Simulation summary

crystal & symmetry & functional & remark & result \\
\hline
tetragonal Ti4FeCo3 & #123 & DFT-r2SCAN & doubtful & unit-cell volume 106.5 Å³; number of formula units Z 1; volume per atom 13.32 Å³ \\
shandite-type Pd3Pb2S2 & - & DFT-PBEsol & - & unit-cell volume (hexagonal axes) 422.3 Å³; number of atoms in the cell 21 \\
hexagonal ZnWN2 & #186 & DFT-r2SCAN & - & unit-cell volume (Z = 2) 84.98 Å³ \\
rhombohedral Ti3AlN4 & #166 & MACE-MPA-0 (machine-learned potential) & - & unit-cell volume (hexagonal axes, 24 atoms) 224.4 Å³ \\
rhombohedral Ga2LuAlO6 & #146 & DFT-PBE & - & unit-cell volume (hexagonal axes, 30 atoms) 324.0 Å³ \\
cubic Pt7Cu & #225 & GFN1-xTB (tight binding) & - & unit-cell volume (32 atoms) 538.4 Å³; volume per atom 16.82 Å³ \\
orthorhombic Lu2TiO5 & #63 & DFT-r2SCAN & - & unit-cell volume (Z = 4) 443.5 Å³ \\
tetragonal Y5GeS4 & #87 & DFT-PBEsol & - & unit-cell volume 424.4 Å³; number of atoms in the cell 20; volume per atom 21.22 Å³ \\